Computed values

Compound & Space group & Functional & Result \\
\hline
calcium europium iodide (Ca$_3$EuI$_8$) & R-3m, no. 166 & r²SCAN+rVV10 & unit-cell volume (hexagonal axes) 1487 Å³; number of formula units Z 3; volume per atom 41.30 Å³ \\
Ni3ZrS3 & R-3 & DFT (r2SCAN) & unit cell volume (hexagonal axes) 625.0 Å³; number of formula units Z 6; volume per atom 14.88 Å³ \\